DFT (r2SCAN) gives BiNiMg4 (C2/c, monoclinic) a cell volume V of 535.7 Å³ and a number of formula units Z of 4. EAM (force field) predicts that AlAgMg2 (P63/mmc, hexagonal) has a cell volume V (8 atoms) of 167.9 Å³.